formula; space group; method; largest atomic moment [μB]; magnetisation [T]; size of the spin polarisation at Fermi level [%]; lead of parallel spins over the best other order [meV per magnetic atom]
TiIn2Sn; Pmn21; r²SCAN; 0.91; 0.00; 0.00; -16